Simulation summary

## Pb2MoWO8 (I-4)
GGA-PBEsol results
unit-cell volume: 354.1 Å³
number of formula units Z: 2

## VOF3 (P-421m)
PBE+D3(BJ) results
unit cell volume (20 atoms): 272.8 Å³

## Ba2BiPdO6 (C2/m)
r²SCAN results
volume of the conventional unit cell (Z = 2): 323.2 Å³
volume per atom: 16.16 Å³

## LuVH4 (P4/mmm)
r²SCAN results
cell volume (Z = 1): 50.16 Å³